Computed values

Compound & Method & Remark & Work of separation [J m⁻²] \\
\hline
Pd (100) [Fm-3m]/Th3N4 (0001) [R-3m] interface & r2SCAN+rVV10 & this method failed a lab check: work of separation & 2.13 \\